Calculated properties

1. InCu₂AuSn₂ (I4mm): PBE conventional cell volume (Z = 2) 243.5 Å³
2. KRbNaBiF₆ (F-43m): PBEsol+D3(BJ)-ATM volume of the conventional unit cell 700.5 Å³, number of formula units Z 4, volume per atom 17.51 Å³
3. CsAuPbTe₂ (Cmme): PBEsol cell volume V 763.8 Å³, number of formula units Z 4
4. CuPt-ordered InGaP2 (R3m): PBE unit cell volume (hexagonal axes, 12 atoms) 283.6 Å³